{"compound": "Ir4Bi4Se3S", "space_group": "R3", "method": "DFT (PBEsol)", "compression modulus [GPa]": 137}
{"compound": "Y2Zn3Ga5", "space_group": "Ibam", "method": "r2SCAN meta-GGA", "gallium 4p occupation number per atom": 2.6, "Ga 4p-band center vs. EF (occupied states) [eV]": -3.75}
{"compound": "Ti2Te3", "space_group": "P-31c", "method": "r²SCAN+rVV10", "m(Te) [Bohr magnetons]": -0.04}
{"compound": "RhSbTe", "space_group": "P213", "method": "HSE06 hybrid DFT", "electronic dielectric constant": 20.7, "refractive index n": 4.55, "double refraction": 0.000, "below-gap reflectance": 0.409, "electronic polarisability [Å³ per formula unit]": 13.9}